According to r2SCAN meta-GGA, Au$_3$CaY in Cmcm, no. 63 has a cell volume of 463.2 Å³, a number of atoms in the cell of 20 and a volume per atom of 23.16 Å³.
According to EAM (force field), Co2NiAg in I4/mmm has a cell volume (8 atoms) of 103.0 Å³.
According to DFT-LDA, 1T-HfS2 in P-3m1 has a cell volume (3 atoms) of 62.15 Å³ and a volume per atom of 20.72 Å³.
At the BLYP level, AlB2-type tantalum diboride shows a cell volume of 28.50 Å³ and a number of formula units Z of 1.
At the r2SCAN meta-GGA level, Co$_6$NbTi$_5$ in Cmmm, no. 65 shows a cell volume (24 atoms) of 325.2 Å³.
At the GGA-PBEsol level, NaCl-type strontia shows a cell volume (8 atoms) of 135.3 Å³.
According to GGA-PBEsol, niobium diphosphide in C2/m, no. 12 has a cell volume (Z = 4) of 187.4 Å³.
At the PET-OMat-S (machine-learned potential) level, CdHgSeTe in Pmm2, no. 25 shows a cell volume of 133.8 Å³ and a number of formula units Z of 1.
According to r2SCAN+U, Cl$_2$CoF$_4$K$_2$ in C2/m, no. 12 has a cell volume of 332.3 Å³ and a number of formula units Z of 2.
According to r2SCAN meta-GGA, CdK$_2$P$_2$Rb$_2$ in R-3m, no. 166 has a cell volume (hexagonal axes, 21 atoms) of 805.1 Å³ and a volume per atom of 38.34 Å³.
According to r2SCAN meta-GGA, Al$_{10}$CuMo in R-3, no. 148 has a cell volume (hexagonal axes) of 547.6 Å³ and a number of atoms in the cell of 36.
At the GGA-PBEsol level, GeMg$_2$O$_6$Sn in Cm, no. 8 shows a cell volume (20 atoms) of 236.5 Å³ and a volume per atom of 11.82 Å³.